| crystal | symmetry | case | functional | remark | result |
|---|---|---|---|---|---|
| C4H17N2O12P3Zn2 | Pc | - | r²SCAN+rVV10 | - | stiffness matrix element C44 14.1 GPa; stiffness matrix element C55 21.8 GPa; stiffness matrix element C66 14.8 GPa; stiffness matrix element C15 18.8 GPa; stiffness matrix element C25 5.6 GPa; stiffness matrix element C35 9.9 GPa |
| ScGaAlN3 | P63mc | - | PBEsol | - | lowest Γ-point phonon frequency excluding acoustic modes (imaginary reported as negative) 62.15 cm-1; average ε∞ 5.923; average κL at 300 K 63.44 W m⁻¹ K⁻¹; κph(300 K) perpendicular to the c axis 79.52 W m⁻¹ K⁻¹; κL along the c axis at 300 K 31.25 W m⁻¹ K⁻¹; mean phonon thermal conductivity κph at 300 K, excluding phonon-isotope scattering 65.15 W m⁻¹ K⁻¹ |
| Mg3Zn3As4 | Cm | - | r2SCAN | - | bulk modulus divided by modulus of rigidity 1.91; vl 4.74 km s⁻¹; transverse acoustic velocity 2.63 km s⁻¹; average sound speed v_avg 2.93 km s⁻¹; Debye temperature (ΘD) 312 K; κ_min 0.71 W m⁻¹ K⁻¹ |
| Co3NiSi8 | Pm-3m | Se at infinite dilution | r2SCAN | it replaces Si; with a chemical potential of -0.3 eV for the replaced atom | heat of solution ΔH_sol from the pure element 1.34 eV |
| Sm2ZrCo2Si3 | Cmcm | - | PBEsol | - | volume per atom 17.5 Å³ per atom |
| PbFCl-type NdSeF | - | at 600 kelvin | r2SCAN | - | lattice heat conductivity 2.2 W m⁻¹ K⁻¹; κL (isotopically pure) 2.2 W m⁻¹ K⁻¹; lattice thermal conductivity at a crystallite size of 100 nm 1.9 W m⁻¹ K⁻¹; lattice thermal diffusivity 1.0 mm²/s; isochoric heat capacity Cv 2.09 MJ/(m³ K); anharmonic linewidth/frequency (heat-capacity-weighted, %) 5.3 |
| CsAgPSe3 | P21/c | - | r²SCAN with spin–orbit coupling | - | valence-band spin-splitting energy 0.00 meV; valence-band spin-splitting coefficient α 0.00 eV Å; conduction-electron spin splitting 0.00 meV; linear spin-splitting coefficient of the conduction band 0.00 eV Å |
| La2O2(O2) | C2/m | - | r2SCAN | - | stiffness matrix element C11 198 GPa; stiffness matrix element C12 108 GPa; stiffness matrix element C13 89.2 GPa; stiffness matrix element C22 198 GPa; stiffness matrix element C23 97.6 GPa; stiffness matrix element C33 180 GPa |
| 4H-ZnS | P63mc | - | PBEsol, with HSE06's band energies | - | percentage of n-type resistivity due to acoustic-phonon scattering, rounded to the nearest 5% 0.00 %; electron momentum relaxation time 57 fs; electron mobility μe along the most favorable axis, from full electron–phonon matrix elements 490 cm²/Vs; absolute value of the Seebeck coefficient S at n = 10¹⁸ cm⁻³ (n-type, same model) 240 μV/K; DOS effective mass m*d of electrons with HSE06 band energies 0.20 m0; basal-plane electron mobility (tetragonal, trigonal or hexagonal crystal) 460 cm²/Vs |
| C14H20N2S2 | P2_1/c | - | r²SCAN+rVV10 | - | electric field gradient (EFG) Vzz at nitrogen nuclei -8.01 ×10²¹ V/m²; EFG asymmetry (N) 0.04; absolute value of eQV_zz/h at the nitrogen nucleus 3.96 MHz; highest-frequency N NQR line 3.00 MHz; electric field gradient (EFG) Vzz at sulfur nuclei 15.3 ×10²¹ V/m²; EFG asymmetry (S) 0.44 |
| Zr2Te3 | R-3 | - | r²SCAN, with independent particles | - | 193 nm k value of the film 1.91; refractive index n of the film at 193 nm 1.75; thickness needed to block 193 nm light to OD 3 56 nm |
| NbCoSi | F-43m | - | PBEsol+DMFT | - | calculated energy gap 0.82 eV |
| Li2Zr3N4 | P-3m1 | (0001) facet | r2SCAN | - | surface energy 0.20 J m⁻² |
| Y2ZrTe4 | C2/m | - | r²SCAN+rVV10 | metallic, and in good metals electrons carry most of the heat | bulk modulus divided by modulus of rigidity 1.77; vl 3.86 km s⁻¹; transverse acoustic velocity 2.19 km s⁻¹; average sound speed v_avg 2.43 km s⁻¹; Debye temperature (ΘD) 231 K; κ_min 0.46 W m⁻¹ K⁻¹ |
| Sc2PdGa8 | P4/mmm | (101) surface | r2SCAN | - | work function Φ 4.11 eV |
| Rb4PtO4 | C2/m | - | r2SCAN | - | minimum platinum–oxygen bond distance d_min 1.94 Å; minimum rubidium–oxygen bond distance d_min 2.78 Å |